First-principles data

Task: estimate the r2SCAN+U and HSE06 result for gillespite-type CaCrSi4O10.
Answer: high-frequency relative permittivity 2.61, ionic permittivity 3.27, refractive index (RI) 1.61, optical anisotropy Δn 0.015, below-gap reflectance 0.055 and electronic polarizability αe 17.2 Å³ per formula unit